{"formula": "FeCo3", "sg": "Pm-3m", "xc": "DFT (r2SCAN)", "principal EFG component Vzz at the Fe site [×10²¹ V/m²]": 0.00, "principal EFG component Vzz at the Co site [×10²¹ V/m²]": 2.83, "ηQ(Co)": 0.00, "size of the Co NMR quadrupolar coupling CQ [MHz]": 28.7, "highest ν_NQR(Co) [MHz]": 6.16}
{"formula": "NaLiCrCl6", "sg": "P312, #149", "xc": "r²SCAN+U", "saturation magnetic polarisation Js [T]": 0.12, "P(EF) [%]": 100}
{"formula": "SrCuF6", "sg": "R-3m, #166", "xc": "DFT (r2SCAN)", "unscreened Drude plasma energy [eV]": 1.70, "lowest plasmon energy [eV]": 1.07, "width of the transparent region above the plasmon frequency [eV]": 0.13, "opaque-surface solar absorptance α_sol [%]": 80, "visible light transmittance of a 10 nm film [%]": 75, "mean imaginary part of the interband dielectric function from 800 to 2500 nm": 0.68}
{"formula": "Sc3N", "sg": "R-3c", "case": "-1.5% biaxial strain in the (10-10) plane, other dimensions held", "xc": "DFT (PBEsol)", "calculated VBM–CBM gap [eV]": 0.00}
{"formula": "zinc blende CuI", "case": "(110) surface", "xc": "r²SCAN+rVV10", "E_surf [J m-2]": 0.27}
{"formula": "Ti5Si3 (0001) deposited on Al (111)", "xc": "r²SCAN+rVV10", "separation work [J m-2]": 2.96, "d_min (film–substrate) [Å]": 2.52, "ΔΦ (Ti5Si3 relative to Al) [eV]": -0.874}
{"formula": "amorphous Hf0.6Sc0.4O1.8 on Si", "xc": "dielectric-dependent PBE0", "remark": "a learned potential made the glass; this method failed its lab check", "calculated dielectric film band gap (Eg) [eV]": 6.074}
{"formula": "ZrPd5Si", "sg": "P4/mmm, #123", "xc": "DFT (r2SCAN)", "remark": "metallic, and in good metals electrons carry most of the heat", "K/G": 2.77, "longitudinal speed of sound [km s⁻¹]": 5.25, "shear sound velocity [km s⁻¹]": 2.59, "mean acoustic wave velocity [km s⁻¹]": 2.91, "Debye characteristic temperature [K]": 346, "minimum lattice thermal conductivity [W/mK]": 0.93}
{"formula": "Zr4RhPt", "sg": "I422, #97", "xc": "DFT (r2SCAN)", "ε2^inter(3 eV)": 16, "ε2^inter(5 eV)": 9.2}
{"formula": "TiW", "sg": "Fd-3m, #227", "xc": "DFT (r2SCAN)", "ΔHf [eV atom⁻¹]": -0.02}
{"formula": "Sr7SiN6", "sg": "Pbcn", "xc": "DFT (r2SCAN)", "mean Bader atomic volume of strontium [Å³]": 18.7, "mean Bader atomic volume of silicon [Å³]": 3.8, "mean Bader atomic volume of nitrogen [Å³]": 20.3}
{"formula": "wurtzite BeO", "sg": "P6_3mc, #186", "case": "F(O)", "xc": "hybrid DFT (HSE06)", "trap level Et − Ev (1−/1+) [eV]": 7.81, "trap depth Ec − Et (1−/1+) [eV]": 1.77}